Compound	Symmetry	Theory	Result
orthorhombic ScZr3	Pmm2	DFT-r2SCAN	elastic constant (C11) 153 GPa; elastic constant (C12) 52.0 GPa; elastic constant (C13) 48.0 GPa; elastic constant (C22) 153 GPa; elastic constant (C23) 52.5 GPa; elastic constant (C33) 151 GPa
Ba2FeAs2O6	C2/m	r²SCAN+U	elastic constant (C44) 3.5 GPa; elastic constant (C55) 2.9 GPa; elastic constant (C66) 27.8 GPa; elastic constant (C15) -0.6 GPa; elastic constant (C25) 0.8 GPa; elastic constant (C35) -2.7 GPa
orthorhombic Au4GaSn5	Immm	DFT-r2SCAN	elastic constant (C44) 14.2 GPa; elastic constant (C55) 7.1 GPa; elastic constant (C66) 16.8 GPa
RbCu3S2	C2/m	DFT-r2SCAN	elastic constant (C44) 21.1 GPa; elastic constant (C55) 21.0 GPa; elastic constant (C66) 15.3 GPa; elastic constant (C15) -6.0 GPa; elastic constant (C25) 4.8 GPa; elastic constant (C35) 5.2 GPa
orthorhombic CuPdSnS4	Imma	DFT-r2SCAN	elastic constant (C11) 132 GPa; elastic constant (C12) 51.7 GPa; elastic constant (C13) 74.5 GPa; elastic constant (C22) 155 GPa; elastic constant (C23) 69.6 GPa; elastic constant (C33) 129 GPa
filled skutterudite PrFe4Sb12	-	DFT-r2SCAN	elastic constant (C11) 183 GPa; elastic constant (C12) 22.9 GPa; elastic constant (C44) 50.0 GPa
triclinic BaBiVO5	P-1	DFT-r2SCAN	elastic constant (C44) 27.6 GPa; elastic constant (C55) 27.7 GPa; elastic constant (C66) 30.7 GPa; elastic constant (C14) 0.1 GPa; elastic constant (C15) 10.1 GPa; elastic constant (C16) -5.8 GPa
monoclinic Sc6AuAs2Se3	C2/m	DFT-r2SCAN	elastic constant (C46) -12.5 GPa
tetragonal HoRh4B4	P42/nmc	DFT-r2SCAN	elastic constant (C11) 442 GPa; elastic constant (C12) 144 GPa; elastic constant (C13) 155 GPa; elastic constant (C33) 426 GPa; elastic constant (C44) 75.1 GPa; elastic constant (C66) 97.0 GPa
monoclinic C17H19NO2	P21	r²SCAN+rVV10	elastic constant (C46) 0.9 GPa
alpha-Li4Zn(PO4)2	-	DFT-r2SCAN	elastic constant (C44) 36.9 GPa; elastic constant (C55) 35.3 GPa; elastic constant (C66) 39.0 GPa; elastic constant (C15) 8.2 GPa; elastic constant (C25) -9.3 GPa; elastic constant (C35) -0.2 GPa
Zr4C3N	R-3m	DFT-r2SCAN	elastic constant (C11) 479 GPa; elastic constant (C12) 118 GPa; elastic constant (C13) 118 GPa; elastic constant (C33) 469 GPa; elastic constant (C44) 183 GPa; elastic constant (C14) -1.7 GPa
triclinic Ta8Nb2Al	P-1	DFT-r2SCAN	elastic constant (C44) 56.0 GPa; elastic constant (C55) 45.6 GPa; elastic constant (C66) 45.5 GPa; elastic constant (C14) 1.1 GPa; elastic constant (C15) -0.8 GPa; elastic constant (C16) 3.0 GPa
hexagonal MoCoAs2	P63/mmc	DFT-r2SCAN	elastic constant (C11) 272 GPa; elastic constant (C12) 106 GPa; elastic constant (C13) 119 GPa; elastic constant (C33) 316 GPa; elastic constant (C44) 143 GPa
tetragonal MgHfBi	P4/nmm	DFT-r2SCAN	elastic constant (C11) 115 GPa; elastic constant (C12) 55.2 GPa; elastic constant (C13) 38.1 GPa; elastic constant (C33) 133 GPa; elastic constant (C44) 31.7 GPa; elastic constant (C66) 62.2 GPa
ZrNiRuZn	Pmmm	DFT-r2SCAN	elastic constant (C11) 251 GPa; elastic constant (C12) 163 GPa; elastic constant (C13) 139 GPa; elastic constant (C22) 243 GPa; elastic constant (C23) 125 GPa; elastic constant (C33) 246 GPa
monoclinic Sr2YRhO6	P21/c	DFT-r2SCAN	elastic constant (C11) 215 GPa; elastic constant (C12) 127 GPa; elastic constant (C13) 109 GPa; elastic constant (C22) 216 GPa; elastic constant (C23) 90.0 GPa; elastic constant (C33) 249 GPa
RbBa(NH2)3	C2/c	DFT-r2SCAN	elastic constant (C11) 19.2 GPa; elastic constant (C12) 13.1 GPa; elastic constant (C13) 9.8 GPa; elastic constant (C22) 31.8 GPa; elastic constant (C23) 15.4 GPa; elastic constant (C33) 47.6 GPa
trigonal ordered ZnGa1.75Al0.25	P-3m1	DFT-r2SCAN	elastic constant (C11) 82.1 GPa; elastic constant (C12) 55.5 GPa; elastic constant (C13) 47.0 GPa; elastic constant (C33) 175 GPa; elastic constant (C44) 28.6 GPa; elastic constant (C14) -1.6 GPa
monoclinic K2Ag4S3	C2/m	DFT-r2SCAN	elastic constant (C44) 13.8 GPa; elastic constant (C55) 15.4 GPa; elastic constant (C66) 10.6 GPa; elastic constant (C15) -1.0 GPa; elastic constant (C25) 1.7 GPa; elastic constant (C35) 0.0 GPa
orthorhombic TiTaW4	Cmmm	DFT-r2SCAN	elastic constant (C11) 392 GPa; elastic constant (C12) 176 GPa; elastic constant (C13) 208 GPa; elastic constant (C22) 382 GPa; elastic constant (C23) 174 GPa; elastic constant (C33) 384 GPa
cubic HfNiCuIn	F-43m	DFT-r2SCAN	elastic constant (C11) 196 GPa; elastic constant (C12) 126 GPa; elastic constant (C44) 87.3 GPa
Y2Sc3Ru2	C2/m	DFT-r2SCAN	elastic constant (C11) 100 GPa; elastic constant (C12) 70.3 GPa; elastic constant (C13) 45.8 GPa; elastic constant (C22) 106 GPa; elastic constant (C23) 62.9 GPa; elastic constant (C33) 110 GPa
orthorhombic MgRuCuZn	Pmmm	DFT-r2SCAN	elastic constant (C44) 64.7 GPa; elastic constant (C55) 91.0 GPa; elastic constant (C66) 118 GPa